crystal & space group & case & expt. & method & remark & surface energy [J/m2] \\
\hline
MgBe3Se4 & P-43m & (110) surface & - & r2SCAN+rVV10 & - & 0.6 \\
As4Te4 & P21/c & (10-2) surface & - & r2SCAN+rVV10 & - & 0.2 \\
AlSr$_{3}$HO$_{4}$ (101) surface & I4/mcm, tetragonal & terminated by a half layer of HO$_{2}$, with Sr, O, SrAl, O, Sr, HO$_{2}$ and Sr beneath & - & r²SCAN & - & 0.9 \\
Co$_{2}$Sr$_{5}$N$_{4}$ (110) surface & P4/ncc, tetragonal & terminated by a half layer of Sr, with CoN$_{2}$ beneath & - & r²SCAN & - & 0.8 \\
Ti$_{2}$BaO$_{5}$ (001) surface & Cmcm, orthorhombic & - & - & r²SCAN & perhaps lowered by a distortion & 0.4 \\
body-centered cubic Na (111) surface & - & slab thickness = 9.6 Å & Na (bcc, Im-3m): mean surface energy 0.273 J/m² (polycrystal, ultrasonic measurement) & WC & doubtful: it includes the strain energy of another functional's geometry & 0.3 \\
GaAlS2Se & Cm & (010) surface, 7.5 Å film & - & HISS & doubtful: it includes the strain energy of another functional's geometry & 0.4 \\
TiReB & P-62m & (10-10) surface & - & r²SCAN & - & 2.8 \\
B19 IrMo (101) surface & Pmma, orthorhombic & Mo-terminated, with Ir beneath & - & r²SCAN & - & 3.2 \\
Au$_{4}$Si (110) surface & I$\bar{4}$2m, tetragonal & slab thickness = 8.0 Å & - & PET-MAD-S 1.6 (machine-learned potential) & - & 0.9 \\
Sc4Ir2Rh & R-3m & (0001) surface, 21.9 Å film & - & LDA & doubtful: it includes the strain energy of another functional's geometry & 1.2 \\
TlCu$_{2}$Th$_{2}$ (041) surface & Cmmm, orthorhombic & - & - & r²SCAN & - & 1.2 \\